Simulation summary

## Y(SeO₃)F (No. 14)
r2SCAN results
volume: 13.5 Å³ per atom

## ZnPbSSe (No. 187)
LDA results
volume: 21.2 Å³ per atom

## CsPSSe₂ (No. 71)
B3PW91 results
volume: 37.0 Å³ per atom

## Ag2Au4Sb (I4/mmm)
r2SCAN results
volume: 19.3 Å³ per atom

## 1T-hafnium(IV) sulfide, -1.5% [112̄0] uniaxial strain
r2SCAN+D3(BJ) results
volume: 22.0 Å³ per atom

## In₂Ga₂Sn₃ (No. 2)
PET-MAD-S 1.6 (machine-learned potential) results
remark: doubtful: it relaxed to a cell whose proportions differ from the given one's by over 8%
volume: 25.6 Å³ per atom

## RuAl₆ (No. 63)
r2SCAN results
volume: 15.5 Å³ per atom

## Pb₂Mn₂O₅ (No. 62)
r2SCAN+U results
volume: 13.4 Å³ per atom